Computed values

Q: What does DFT (r2SCAN) give for NaBa2Cu3As3 (No. 189)?
A: The net moment per formula unit is 0.00 μB.

Q: What does DFT (r2SCAN) give for BaCeNi2N2 (No. 31)?
A: The net magnetic moment is 0.54 μB per formula unit.

Q: What does DFT (LDA) give for Mn3ZnSeTe3 (No. 156) (remark: another spin order may be lower)?
A: The magnetic moment is 14.76 μB/formula unit.

Task: estimate the LDA (VWN) result for Mn2PdIn (No. 216) (remark: another spin order may be lower).
Answer: total magnetic moment per formula unit 0.55 μB

Q: What does PW91 give for NiPd (No. 166)?
A: The magnetic moment is 1.01 μB per formula unit.

Q: What does DFT (r2SCAN) give for Hf3Mn2Cu (No. 123)?
A: The total spin moment is 4.51 μB/formula unit.

Q: What does DFT (PBEsol) give for HfTi3Au4 (No. 42) (remark: another spin order may be lower)?
A: The total spin moment per formula unit is 2.72 μB.

Q: What does hybrid DFT (HSE06) give for La5PtSe4 (I4/mmm)?
A: The total magnetic moment per formula unit is 0.00 Bohr magnetons.

Q: What does DFT (r2SCAN) give for Pd8Si2P (No. 12)?
A: The magnetic moment per formula unit is 0.00 μB.

Q: What does r2SCAN+rVV10 give for Ti2Ni-type Mg2Pd?
A: The magnetic moment is 0.00 μB per formula unit.

Task: estimate the DFT (r2SCAN) result for Ni7Au (No. 225).
Answer: total magnetic moment per formula unit 5.07 μB

Task: estimate the r2SCAN+rVV10 result for 2-manganese tetraphosphide.
Answer: total spin moment 0.00 μB/formula unit

Task: estimate the DFT (PBEsol) result for CoCu (No. 51) (remark: another spin order may be lower).
Answer: total magnetic moment 1.62 μB/formula unit

Q: What does DFT (LDA) give for Hf2CrIr2CuGa2 (P-4m2) (remark: another spin order may be lower)?
A: The magnetic moment per formula unit is 1.40 μB.

Q: What does DFT (r2SCAN) give for Bi7Te4S3 (R3m)?
A: The net moment per formula unit is 0.00 μB.

Q: What does DFT (r2SCAN) give for Fe2InO (No. 141) (remark: not the ground state)?
A: The total spin moment is 0.00 μB/formula unit.

Task: estimate the DFT (r2SCAN) result for LaSBr (lanthanum sulfide bromide) (No. 14).
Answer: total magnetic moment 0.00 μB/formula unit

Q: What does DFT (PBE) give for NiCd2ZnSe4 (No. 6) (remark: another spin order may be lower)?
A: The net magnetic moment is 1.65 μB per formula unit.

Q: What does DFT (r2SCAN) give for Rb4Hf4SnO12 (No. 164)?
A: The total spin moment is 0.00 μB per formula unit.

Q: What does r2SCAN+rVV10 give for MnWCl7 (No. 12)?
A: The magnetic moment per formula unit is 0.00 μB.

Q: What does DFT (PBEsol) give for MnFe5Ni2 (No. 123) (remark: another spin order may be lower)?
A: The magnetic moment per formula unit is 14.94 μB.

Q: What does hybrid DFT (HSE06) give for CaTcO3 (No. 62)?
A: The total magnetic moment per formula unit is 0.00 Bohr magnetons.

Q: What does r2SCAN+U give for Cs2TiCl4 (No. 15)?
A: The net magnetic moment is 0.00 μB per formula unit.

Task: estimate the HSE06+D3 result for ZnTe (zinc telluride) (No. 160).
Answer: magnetic moment per formula unit 0.00 μB

Task: estimate the mTASK result for Cs2NpBr6 (No. 225) (remark: not the ground state).
Answer: magnetic moment 3.00 μB per formula unit

Q: What does DFT (r2SCAN) give for InAm2NbO7 (No. 74)?
A: The magnetic moment is 12.00 μB/formula unit.

Task: estimate the HSE06+D3 result for LuOCl (lutetium oxychloride) (No. 166).
Answer: magnetic moment 0.00 μB per formula unit

Q: What does HSE06+D3 give for Ca2MgBe2P2S2 (P-3m1)?
A: The net moment per formula unit is 0.00 μB.

Q: What does r2SCAN+U give for Mg4Ni6Ge2AsO16 (No. 166) (remark: the magnetic order is undecided)?
A: The magnetic moment per formula unit is 11.3 μB.

Q: What does B3LYP give for perovskite potassium copper fluoride (No. 140) (remark: in its own antiferromagnetic order)?
A: The total magnetic moment is 0.00 μB/formula unit.

Q: What does DFT (r2SCAN) give for AmI2 (americium(II) iodide) (No. 14)?
A: The net magnetic moment is 7.00 μB per formula unit.

Q: What does BLYP give for V2Mn3Al (No. 123) (remark: doubtful)?
A: The magnetic moment per formula unit is 2.28 μB.